First-principles data

Li3CrO4 (P2_12_12_1)
functional: r²SCAN+U
isochoric heat capacity CV at T = 50 K: 13.6 J/(mol K)
isochoric heat capacity CV at T = 100 K: 47.2 J/(mol K)
isochoric heat capacity CV at T = 200 K: 108.0 J/(mol K)
isochoric heat capacity CV at T = 298 K: 143.2 J/(mol K)
isochoric heat capacity CV at T = 600 K: 180.8 J/(mol K)
isochoric heat capacity CV at T = 1000 K: 192.0 J/(mol K)

Tl2PtCl6 (Fm-3m)
functional: r²SCAN+rVV10
isochoric heat capacity CV at T = 50 K: 99.9 J/(mol K)
isochoric heat capacity CV at T = 100 K: 153.0 J/(mol K)
isochoric heat capacity CV at T = 200 K: 197.1 J/(mol K)
isochoric heat capacity CV at T = 298 K: 210.6 J/(mol K)
isochoric heat capacity CV at T = 600 K: 220.5 J/(mol K)
isochoric heat capacity CV at T = 1000 K: 223.2 J/(mol K)

V2AlC MAX phase (P63/mmc)
functional: r2SCAN meta-GGA
isochoric heat capacity CV at T = 50 K: 4.0 J/(mol K)
isochoric heat capacity CV at T = 100 K: 25.2 J/(mol K)
isochoric heat capacity CV at T = 200 K: 58.8 J/(mol K)
isochoric heat capacity CV at T = 298 K: 75.2 J/(mol K)
isochoric heat capacity CV at T = 600 K: 92.0 J/(mol K)
isochoric heat capacity CV at T = 1000 K: 96.8 J/(mol K)

ThRu4P12 (Im-3)
functional: r2SCAN meta-GGA
isochoric heat capacity CV at T = 50 K: 39 J/(mol K)
isochoric heat capacity CV at T = 100 K: 136 J/(mol K)
isochoric heat capacity CV at T = 200 K: 292 J/(mol K)
isochoric heat capacity CV at T = 298 K: 355 J/(mol K)
isochoric heat capacity CV at T = 600 K: 405 J/(mol K)
isochoric heat capacity CV at T = 1000 K: 416 J/(mol K)

Ca3Al3SbSi2O14 (P321)
functional: r2SCAN meta-GGA
isochoric heat capacity CV at T = 50 K: 51 J/(mol K)
isochoric heat capacity CV at T = 100 K: 152 J/(mol K)
isochoric heat capacity CV at T = 200 K: 299 J/(mol K)
isochoric heat capacity CV at T = 298 K: 391 J/(mol K)
isochoric heat capacity CV at T = 600 K: 508 J/(mol K)
isochoric heat capacity CV at T = 1000 K: 547 J/(mol K)

KCaBe2(BO3)2F (P-31c)
functional: r2SCAN meta-GGA
isochoric heat capacity CV at T = 50 K: 25 J/(mol K)
isochoric heat capacity CV at T = 100 K: 78 J/(mol K)
isochoric heat capacity CV at T = 200 K: 153 J/(mol K)
isochoric heat capacity CV at T = 298 K: 202 J/(mol K)
isochoric heat capacity CV at T = 600 K: 274 J/(mol K)
isochoric heat capacity CV at T = 1000 K: 303 J/(mol K)

Sr2Bi2O7 (Imma)
functional: r2SCAN meta-GGA
isochoric heat capacity CV at T = 50 K: 51 J/(mol K)
isochoric heat capacity CV at T = 100 K: 113 J/(mol K)
isochoric heat capacity CV at T = 200 K: 189 J/(mol K)
isochoric heat capacity CV at T = 298 K: 226 J/(mol K)
isochoric heat capacity CV at T = 600 K: 260 J/(mol K)
isochoric heat capacity CV at T = 1000 K: 268 J/(mol K)

MgZnV4O10 (Amm2)
functional: r²SCAN+U
isochoric heat capacity CV at T = 50 K: 40 J/(mol K)
isochoric heat capacity CV at T = 100 K: 114 J/(mol K)
isochoric heat capacity CV at T = 200 K: 227 J/(mol K)
isochoric heat capacity CV at T = 298 K: 291 J/(mol K)
isochoric heat capacity CV at T = 600 K: 363 J/(mol K)
isochoric heat capacity CV at T = 1000 K: 384 J/(mol K)